Computed values

| crystal | space group | theory | S_vib(50 K) [J/(mol K)] | S_vib(100 K) [J/(mol K)] | S_vib(200 K) [J/(mol K)] | S_vib(298 K) [J/(mol K)] | S_vib(600 K) [J/(mol K)] | S_vib(1000 K) [J/(mol K)] | experimental value |
|---|---|---|---|---|---|---|---|---|---|
| CrSbSe4 | C2/m | r2SCAN+rVV10 | 23.4 | 74.4 | 156.6 | 211.8 | 313.2 | 389.4 | - |
| BaSrSiO4 | P212121 | DFT (r2SCAN) | 14.0 | 49.0 | 112.7 | 161.0 | 263.9 | 347.9 | - |
| zinc hexathiohypodiphosphate (Zn2P2S6) | R-3 | r2SCAN+rVV10 | 29 | 88 | 195 | 275 | 435 | 559 | - |
| fluorite-type cobalt disilicide (CoSi2) | Fm-3m | DFT (r2SCAN) | 1.8 | 10.5 | 36.9 | 60.0 | 107.7 | 144.9 | standard entropy = 15.3 cal/(mol K) (CaF2 type, 298 K) |
| Sb4Te3Se3 | Cm | r2SCAN+rVV10 | 90 | 213 | 370 | 466 | 639 | 766 | - |
| sodium indate (NaInO2) | R-3m | DFT (r2SCAN) | 4.4 | 19.6 | 55.6 | 86.4 | 149.2 | 198.8 | - |
| pyrite-type PtP2 | Pa-3 | DFT (r2SCAN) | 3.0 | 14.1 | 40.2 | 62.7 | 109.8 | 146.7 | - |
| YWN3 | C2/c | DFT (r2SCAN) | 8.5 | 28.5 | 68.5 | 101.5 | 174.0 | 233.5 | - |
| CsAuPSeS2 | C2/m | r2SCAN+rVV10 | 47.4 | 100.8 | 174.0 | 225.6 | 323.4 | 398.4 | - |
| Cs3AlO3 | P21/c | DFT (r2SCAN) | 51.8 | 109.9 | 189.0 | 245.0 | 355.6 | 441.7 | - |
| ScZrV2O6 | P1 | r2SCAN+U | 5 | 29 | 100 | 168 | 318 | 440 | - |
| ZnCoO3 | C2/c | r2SCAN+U | 4.5 | 19.0 | 52.5 | 84.5 | 157.0 | 217.0 | - |
| NaNbS2 | P63/mmc | DFT (r2SCAN) | 4.4 | 21.6 | 63.2 | 96.4 | 161.2 | 211.2 | - |
| InPS4 | I-4 | DFT (r2SCAN) | 23.4 | 61.8 | 125.4 | 173.4 | 269.4 | 343.8 | - |
| indium tellurate (In2TeO6) | Pnnm | DFT (r2SCAN) | 11.7 | 42.3 | 109.8 | 169.2 | 302.4 | 410.4 | - |
| Na2CaP4O12 | P4/nbm | DFT (r2SCAN) | 17 | 74 | 200 | 310 | 562 | 781 | - |
| RbAg3S2 | C2/m | DFT (r2SCAN) | 61.8 | 129.6 | 218.4 | 274.8 | 377.4 | 453.6 | - |
| Cu3TeS3Cl | R3m | DFT (r2SCAN) | 44.8 | 112.0 | 216.8 | 288.0 | 422.4 | 523.2 | - |
| Zn2SnS4 | I-42m | DFT (r2SCAN) | 24.5 | 70.7 | 152.6 | 212.8 | 328.3 | 415.8 | - |
| Ba2Cu2Te2S | C2/m | r2SCAN+rVV10 | 58.1 | 139.3 | 245.7 | 312.2 | 432.6 | 521.5 | - |
| Sn3W(PO4)6 | R3 | DFT (r2SCAN) | 41 | 143 | 360 | 551 | 1000 | 1391 | - |
| NiScF6 | R-3 | r2SCAN+U | 11.2 | 45.6 | 120.8 | 181.6 | 308.0 | 406.4 | - |
| Pu(SeO3)2 | P21/c | DFT (r2SCAN) | 21.6 | 63.0 | 142.2 | 205.2 | 339.3 | 449.1 | - |
| Sr3Fe2O4Cl2 | I4/mmm | r2SCAN+U | 22 | 89 | 213 | 305 | 484 | 622 | - |
| MnSnTeO6 | P321 | r2SCAN+U | 8.1 | 36.0 | 101.7 | 160.2 | 292.5 | 401.4 | - |
| Mg2OSe | Pmmn | DFT (r2SCAN) | 5.2 | 23.2 | 62.0 | 93.2 | 156.8 | 206.4 | - |
| LaCuTe2 | P21/c | r2SCAN+rVV10 | 29.6 | 76.8 | 138.8 | 177.2 | 246.0 | 296.8 | - |
| barium aluminum borate difluoride (BaAl(BO3)F2) | P-62c | DFT (r2SCAN) | 12.8 | 44.0 | 103.2 | 152.8 | 263.2 | 356.8 | - |
| SbAsTe3 | C2/m | r2SCAN+rVV10 | 47.0 | 108.0 | 186.5 | 234.5 | 320.5 | 384.0 | - |
| BaAgSeF | P4/nmm | DFT (r2SCAN) | 29.2 | 71.2 | 129.6 | 166.8 | 235.2 | 286.0 | - |
| Ca2SnO2S2 | C2/m | DFT (r2SCAN) | 14.0 | 51.1 | 123.9 | 179.9 | 292.6 | 379.4 | - |
| NiRhBO5 | P-1 | r2SCAN+U | 4.0 | 20.0 | 65.6 | 111.2 | 221.6 | 315.2 | - |